Q: What does HSE06+D3 give for PCl3 (P63, No. 173)?
A: The conventional cell volume is 264.3 Å³, the number of atoms in the cell is 8 and the volume per atom is 33.04 Å³.

Task: estimate the r2SCAN+D4 result for CNI (R3m, No. 160).
Answer: cell volume (hexagonal axes, Z = 3) 233.0 Å³